[r²SCAN+D3(BJ)-ATM] Cl6K2SbTl in R3, no. 146, neutral K vacancy (V_K) (site 2 of 2), supercell size: 30 atoms (remark: doubtful: the moment doesn't fit the electron count, so bands are partly filled on this k-mesh): net spin magnetic moment per cell = 0.778 μ_B, maximum atom-resolved spin moment = 0.153 μ_B
[PBEsol+D3] LiNbO3-type ZnPbO3 in R3c, neutral Pb vacancy, 40-atom cell: net spin magnetic moment per cell = 3.999 μ_B, maximum atom-resolved spin moment = 0.649 μ_B
[Hartree-Fock] CaTi2O4-type magnesium aluminum oxide, Ru dopant on an Al site (Ru_Al), 1-in-12 replacement: net spin magnetic moment per cell = 1 μ_B, maximum atom-resolved spin moment = 0.788 μ_B
[r2SCAN meta-GGA] MgCo6SbAs3 in P-6m2, neutral Sb-on-Co antisite (4-fold site), 33-atom cell (remark: doubtful): net spin magnetic moment per cell = 11.86 μ_B